When Al1 C2 Li1 O6 (space group #163) is calculated with r²SCAN, the cell volume (Z = 2) is 177.4 Å³ and the volume per atom is 8.870 Å³.

When Bi1 Cs1 K2 (space group #71) is calculated with HSE06, the cell volume (8 atoms) is 345.2 Å³.

We ran r²SCAN on LaSc5Ru4 (space group P4/mmm) and found that its cell volume (10 atoms) is 192.0 Å³ and its volume per atom is 19.20 Å³.

We ran HSE06 on Cu1 In9 Ni5 (space group #157) and found that its cell volume is 267.5 Å³, its number of atoms in the cell is 15 and its volume per atom is 17.84 Å³.

When Mo1 Ni2 O6 (space group #1) is calculated with r2SCAN+U, the cell volume is 794.4 Å³ and the number of atoms in the cell is 63.

When KBaAs (space group F-43m) is calculated with PBEsol, the cell volume is 457.9 Å³, the number of atoms in the cell is 12 and the volume per atom is 38.16 Å³.

We ran PBEsol on Al1 As2 B7 P6 (space group #156) and found that its cell volume is 204.7 Å³ and its number of formula units Z is 1.

When YZn2 (space group Fd-3m) is calculated with PBEsol, the cell volume (24 atoms) is 438.5 Å³ and the volume per atom is 18.27 Å³.

When Cd3 S2 Se1 (space group #164) is calculated with r²SCAN, the cell volume (6 atoms) is 126.9 Å³.

We ran PBE on RuAs4 (space group P21/c) and found that its cell volume (10 atoms) is 193.1 Å³.

We ran GFN1-xTB (tight binding) on Ge1 Si7 (space group #146) and found that its cell volume (hexagonal axes) is 491.8 Å³ and its number of atoms in the cell is 24.

We ran PBEsol on Mg1 S2 Se1 Zn2 (space group #44) and found that its cell volume is 255.9 Å³ and its number of atoms in the cell is 12.

We ran PBE on Al1 As3 Ru6 Sr1 (space group #187) and found that its cell volume (Z = 1) is 175.4 Å³.

We ran HSEsol on Cu1 I12 K5 Pb3 (space group #6) and found that its cell volume is 973.1 Å³ and its number of atoms in the cell is 21.

When Co2 Cr1 Ru1 (space group #119) is calculated with MACE-MPA-0 (machine-learned potential), the cell volume is 93.79 Å³, the number of formula units Z is 2 and the volume per atom is 11.72 Å³.

When As8 Au1 Ga31 P24 (space group #160) is calculated with r2SCANh, the cell volume (hexagonal axes, Z = 3) is 3986 Å³ and the volume per atom is 20.76 Å³.

When anti-B-sesquioxide-type Mg3N2 is calculated with HSE06, the cell volume (30 atoms) is 343.1 Å³ and the volume per atom is 11.44 Å³.

We ran PET-OMAD-S (machine-learned potential) on B2 RuAl (space group #221) and found that its cell volume (2 atoms) is 26.31 Å³.

We ran PBE+D3(BJ) on In4 S1 Se3 (space group #6) and found that its cell volume (8 atoms) is 228.5 Å³.

We ran BEEF-vdW on kyawthuite (BiSbO4) (space group #15) and found that its cell volume is 333.4 Å³, its number of formula units Z is 4 and its volume per atom is 13.89 Å³.

When S3 Se1 Sn6 Te2 (space group #8) is calculated with PET-MAD-S 1.6 (machine-learned potential), the cell volume (24 atoms) is 686.1 Å³.

We ran SevenNet-l3i5 (machine-learned potential) on Ir5 Rh1 (space group #123) and found that its cell volume is 87.15 Å³ and its number of formula units Z is 1.

We ran HSE06 on CaTi(BO3)2 (space group R-3) and found that its cell volume (hexagonal axes) is 313.8 Å³ and its number of formula units Z is 3.

We ran MACE-MPA-0+D3(BJ) (machine-learned potential) on C7H8N4Se (space group #4) and found that its cell volume (40 atoms) is 446.1 Å³.